Calculated properties

With PET-MAD-S 1.6+D3(BJ) (machine-learned potential), we obtain for a sheet of Re3S4Cl [P-1] (2 layers) an energy of cleavage of 0.32 J/m^2. With rVV10, we obtain for an isolated sheet of BiSnSbS4 [R3m, No. 160] (layer number N = 1) an energy of cleavage of 0.37 J/m^2.